Compound & Space group & Method & Remark & Calculated band-gap energy [eV] \\
\hline
trigonal Mg6Ag2Zn & P-3m1, trigonal & r2SCAN & - & 0.0 \\
monoclinic KTbGeS4 & P21, monoclinic & HSE06 & 4f levels left out & 3.5 \\
Rb3MnSc2Se6 & C2/m & r²SCAN+rVV10 & - & 0.4 \\
triclinic NbPd7Pt4 & P-1, triclinic & r2SCAN & - & 0.0 \\